Calculated properties

crystal & space group & case & functional & remark & result & experiment \\
\hline
Nb4AlB & P4/mcc & - & DFT (PBEsol) & - & volume 15.2 Å³ per atom & - \\
ZrSi2 & P6422 & on the lattice of TaSi2 & HSE06 hybrid DFT & - & calculated band gap 0.00 eV & unstrained ZrSi2 (Cmcm): band gap 0 eV (metallic, no gap) \\
NaBH4 & P42/nmc & interstitial Cu & r2SCAN with HSE06 band edges & further charges may be stable & transition level above valence band (+3/+2) 0.74 eV; transition level below conduction band (+3/+2) 6.88 eV; transition level above valence band (+2/+1) 0.94 eV; transition level below conduction band (+2/+1) 6.68 eV & - \\
hafnon (HfSiO4) & - & temperature: 300, grain: 20, mass of: Hf, mass: 28.1 & Boltzmann equation in the hybrid HSE06, with Hf's mass set to 28.1 & - & share of the lattice thermal conductivity that is tunnelling between modes at 300 K by the Boltzmann equation in HSE06, with one element's mass changed 2.53 %; share of the heat-carrying phonons' scattering that is by four-phonon collisions at 300 K by the Boltzmann equation in HSE06, with one element's mass changed 4.0 %; free path beyond which half of the heat is carried at 300 K by the Boltzmann equation in HSE06, with one element's mass changed 52.5 nm; lattice thermal conductivity along a at 300 K by the Boltzmann equation in HSE06, with one element's mass changed 28.92 W/(m K); lattice thermal conductivity along b at 300 K by the Boltzmann equation in HSE06, with one element's mass changed 28.92 W/(m K); lattice thermal conductivity along c at 300 K by the Boltzmann equation in HSE06, with one element's mass changed 37.13 W/(m K) & - \\
(111) H5As3O10 surface & #2 & terminated by H over half a layer of O, half a layer of O and O, from the bulk band edges & r2SCAN+rVV10 & - & surface electron affinity 4.78 eV & - \\
AlVWO6 & #163 & - & r2SCAN+U & - & bulk modulus 205 GPa & - \\
In2Si & #140 & at the lattice parameters of In2Al & SevenNet-l3i5 (machine-learned potential) & doubtful: it relaxed to a cell whose proportions differ from the given one's by over 8%; without LO-TO splitting & highest zone-center phonon frequency 128 cm⁻¹ & - \\
CaPb2O2Cl2 & C2/m & - & r2SCAN+rVV10 & - & bulk over shear modulus 1.95; longitudinal sound speed 2.97 km/s; transverse sound speed 1.64 km/s; mean sound speed 1.83 km/s; Debye temperature 194 K; minimum lattice thermal conductivity 0.44 W/(m K) & - \\
BeP2 & #15 & - & r2SCAN meta-GGA & - & energy above hull 0.0 meV/atom; cohesive energy 3.92 eV/atom; density 2.49 g/cm³ & BeP2 (phase not stated): density 2.49 g/cm³ \\
Ti4Zn3 & #191 & - & DFT (PBEsol) & - & elastic constant C33 200.3 GPa; elastic constant C44 56.02 GPa; Poisson's ratio (Hill average) 0.292; longitudinal speed of sound in a polycrystal 5.766 km/s; transverse speed of sound in a polycrystal 3.124 km/s; elastic Debye temperature 420.7 K & - \\
La3Rh8Au & #166 & - & r2SCAN meta-GGA & - & calculated band gap with spin-orbit coupling 0.00 eV & - \\
Pt2Te3 & #166 & S at the Te position (site 1 of 3), 16.7% S doping & HSE06 hybrid DFT & - & density of states within about 0.4 eV of the Fermi level 0.224 states/eV per atom & - \\
WMo3Se4S4 & #156 & - & r2SCAN+rVV10 & - & vibrational free energy (50 K) 45 meV/atom; vibrational free energy (100 K) 43 meV/atom; vibrational free energy (200 K) 31 meV/atom; vibrational free energy (298 K) 9 meV/atom; vibrational free energy (600 K) -97 meV/atom; vibrational free energy (1000 K) -297 meV/atom & - \\
La2IrSn8 & #123 & - & r2SCAN meta-GGA & - & states at the Fermi level 0.30 per eV per atom & - \\
GaZr4Se8 & #166 & - & r2SCAN+rVV10 & - & net magnetic moment 0.00 μB per atom & - \\
NaLiLu2F8 & #63 & - & r2SCAN meta-GGA & - & hole mass (along c) 27 m_e; hole mass (along b) 40 m_e & - \\
Fr2NbNiS4 & #70 & - & r2SCAN+rVV10 & - & volume 31.0 Å³ per atom & - \\
FeNi2 & #8 & - & r2SCAN meta-GGA & - & states at the Fermi level 0.79 per eV per atom & - \\
CsHf3N4 & R-3m & - & r2SCAN meta-GGA & - & shear modulus 92 GPa; Young's modulus 231 GPa & - \\
Sc4GeAs2S & #10 & - & r2SCAN meta-GGA & - & states at the Fermi level per eV per atom of its element (Sc 3d) 0.18; states at the Fermi level per eV per atom of its element (Ge 4s) 0.001; states at the Fermi level per eV per atom of its element (Ge 4p) 0.23; states at the Fermi level per eV per atom of its element (As 4s) 0.001; states at the Fermi level per eV per atom of its element (As 4p) 0.077; states at the Fermi level per eV per atom of its element (S 3p) 0.025 & - \\
CuSbTeSe & #62 & temperature: 300 & Boltzmann equation in PBEsol & - & mean lattice thermal conductivity at 300 K by the Boltzmann equation in PBEsol 0.91 W/(m K); lattice thermal conductivity in its worst direction at 300 K by the Boltzmann equation in PBEsol 0.49 W/(m K); ratio of the best direction's lattice thermal conductivity to the worst's at 300 K by the Boltzmann equation in PBEsol 3.05; mean width of the phonons, as a share of their frequency, at 300 K by the Boltzmann equation in PBEsol 4.57 %; share of the lattice thermal conductivity that is tunnelling between modes at 300 K by the Boltzmann equation in PBEsol 13.99 % & - \\
Ca2Pt6Sb & #12 & - & r2SCAN meta-GGA & - & absorption of a small sphere in water (400 to 700 nm) 18 μm²/μm³; absorption of a small sphere in water (700 to 1350 nm) 4.3 μm²/μm³ & - \\
Y2MnNi4Sb3 & P-4m2 & - & r2SCAN meta-GGA & - & net magnetic moment 0.42 μB per atom & - \\
1T-TiS2 & P-3m1 & - & PBE0 & - & lattice constant a 3.412 Å; lattice constant c 6.548 Å & a = 3.4, c = 5.7 Å (1T) \\
BeSiN2(010) covered by PbTe(110) & - & - & r2SCAN+rVV10 & - & work of separation 0.576 J/m²; shortest distance across 2.49 Å; interface dipole -0.873 eV & - \\
(010) Mg3Te2Se surface & #36 & - & r2SCAN+rVV10 & - & surface energy 0.48 J/m² & - \\
Li2BaNb2O7 & #139 & - & DFT (PBEsol) & - & volume 11.9 Å³ per atom & - \\
Tl3Bi2PuTe6 & #12 & - & HSE06 hybrid DFT & - & calculated band gap 1.07 eV & - \\
CrTaO4 & #12 & - & HSE06 hybrid DFT & - & sizes of the largest moments within atomic spheres (Cr) 2.40 μB & - \\
LiPb2CeS4 & #10 & - & r2SCAN meta-GGA & - & mean electron effective mass 4.10 electron masses & - \\
Sc2Co3Ru & #194 & - & r2SCAN meta-GGA & - & absorption of a small sphere in water (400 to 700 nm) 12 μm²/μm³; absorption of a small sphere in water (700 to 1350 nm) 3.9 μm²/μm³ & - \\
NaGa2Br3 & #139 & - & r2SCAN+rVV10 shifted to the HSE06 gap & - & refractive index at 589 nm (across c) 2.57; refractive index at 589 nm (along c) 2.34 & - \\